| formula | symmetry | theory | result |
|---|---|---|---|
| ordered Hf0.6Zr0.4N | No. 166 | DFT-r2SCAN | volume of the conventional unit cell (hexagonal axes) 352.0 Å³; number of atoms in the cell 30 |
| Pb4LaAgSe6 | No. 141 | r²SCAN+rVV10 | volume of the conventional unit cell (Z = 4) 1348 Å³ |